Calculated properties

When a N self-interstitial (N_i) in tetragonal magnesium tin nitride (MgSnN2) (space group I-42d) (in equilibrium with the host's decomposition products) is calculated with r²SCAN with HSE06 band edges, the formation energy E_f of the defect with charge +3 for a Fermi level at the top of the valence band is 1.75 eV, the formation energy E_f of the defect with charge +2 for a Fermi level at the top of the valence band is 1.41 eV, the formation energy E_f of the defect with charge +1 for a Fermi level at the top of the valence band is 1.99 eV, the formation energy E_f of the defect with charge 0 for a Fermi level at the top of the valence band is 3.82 eV and the formation energy E_f of the defect with charge -1 for a Fermi level at the top of the valence band is 6.48 eV.

We ran r²SCAN+rVV10 on tetragonal indium bismuth oxide (In5Bi3O) (space group I4/mcm) and found that its crystal density is 8.55 g/cm3, its formation energy with respect to competing phases is 127 meV/atom, its atomisation energy per atom is 2.89 eV atom⁻¹ and its density of states at the Fermi level is 0.36 per eV per atom.

We ran r²SCAN+rVV10 on Pt (100) on top of Ta4N5 (001) and found that its ideal work of separation is 3.41 J m-2, its shortest film–substrate distance is 2.14 Å and its Φ(film) − Φ(substrate) is 3.00 eV.

We ran WC on Cs2Li4AsSb (space group Pmm2) and found that its volume per atom is 29 Å3/atom.